Computed values

Compound	Symmetry	System	Theory	Result
AsSF	P2_1/m	point defect S_i	HSE06 hybrid DFT	(0/2-) CTL above the VBM 2.73 eV; (0/2-) CTL below the CBM 0.71 eV
SrLaCuGaO5	Cm	-	r2SCAN meta-GGA	electron density-of-states effective mass 2.7 m₀; N_C (300 K) 1.1e+20 cm^-3; separation between the lowest conduction band and the next one of the same spin 2.82 eV; m_h* 0.60 m₀; valence-band density-of-states effective mass 1.7 m₀; effective density of states for holes at T = 300 K 5.6e+19 cm^-3